| Crystal | Symmetry | Method | Remark | Conventional cell volume (8 atoms) [Å³] |
|---|---|---|---|---|
| UNiBi$_{2}$ | P4/nmm | BEEF-vdW | not the ground state | 198.4 |